Computed values

Formula; Symmetry; Theory; Total magnetic moment [μB/formula unit]
KMnTaCl7; P42/mmc; r2SCAN+rVV10; 0.00